Calculated properties

| Formula | Symmetry | Functional | Lowest optical phonon at the zone centre (negative if imaginary) [cm⁻¹] |
|---|---|---|---|
| TiSi2O6 | C2 | rigid-ion Morse (force field) | 118.4 |